Computed values

We ran Boltzmann equation in r2SCAN on tetragonal Hf2(BO4)(PO4) (No. 119) (temperature: 300) and found that its r2SCAN BTE lattice thermal conductivity at 300 K, averaged over x, y and z is 18.26 W m-1 K-1, its minimum over directions of the r2SCAN lattice thermal conductivity (LTC) at 300 K is 17.0 W m-1 K-1, its r2SCAN Boltzmann-transport lattice thermal conductivity anisotropy (highest/lowest direction) at 300 K is 1.22, its mean relative phonon linewidth at 300 K (BTE, r2SCAN) is 1.05 % and its fraction of the phonon thermal conductivity carried by interband tunneling at 300 K (r2SCAN BTE) is 2.24 %.

When tetragonal BeSnP2 (No. 115) (temperature: 300, grain: 20) is calculated with Boltzmann equation in r2SCAN, the r2SCAN BTE lattice thermal conductivity at 300 K, averaged over x, y and z is 44.10 W m-1 K-1, the lattice thermal conductivity along the least conductive direction at 300 K (BTE, r2SCAN) is 29.79 W m-1 K-1, the r2SCAN Boltzmann-transport lattice thermal conductivity anisotropy (highest/lowest direction) at 300 K is 1.72, the mean relative phonon linewidth at 300 K (BTE, r2SCAN) is 0.41 %, the fraction of the phonon thermal conductivity carried by interband tunneling at 300 K (r2SCAN BTE) is 0.07 % and the isotropically averaged lattice contribution to the thermal conductivity for a crystallite size of 20 nm at 300 K (DFT, r2SCAN) is 7.68 W m-1 K-1.

We ran Boltzmann equation in r2SCAN on MnGeO4 (Cmmm) (temperature: 300) (remark: without scattering by spins) and found that its r2SCAN BTE lattice thermal conductivity at 300 K, averaged over x, y and z is 45.65 W m-1 K-1, its lattice thermal conductivity along the least conductive direction at 300 K (BTE, r2SCAN) is 32.59 W m-1 K-1 and its r2SCAN Boltzmann-transport lattice thermal conductivity anisotropy (highest/lowest direction) at 300 K is 2.01.